Simulation summary

At the r²SCAN level, CrGa₂Rh₄Zn (P4/mmm, #123) shows a field gradient Vzz (Zn) of -0.15 ×10²¹ V/m², a field gradient's asymmetry (Zn) of 0.79, a quadrupole coupling size (Zn) of 0.429 MHz and a highest NQR line (Zn) of 0.117 MHz.
According to r²SCAN, Mg2Ru2As (P4/mbm) has a colour CIELAB (L*) of 76, a colour CIELAB (a*) of 1, a colour CIELAB (b*) of 6 and a colour CIELAB (C*) of 6.
According to HSE06, BaFeO₅YZn (P4mm, #99) has a largest atomic moment of 3.78 μB, a magnetisation of 0.00 T and a lead of parallel spins over the best other order of -172.4 meV per magnetic atom.
According to r2SCAN+rVV10, a neutral native Te interstitial (Teᵢ) in ordered MoS₁.₅Te₀.₅ (P2/m, #10) (24-atom supercell, referenced to the pure elements) (remark: doubtful: it includes the strain energy of another functional's geometry) has a defect formation energy of 2.6 eV.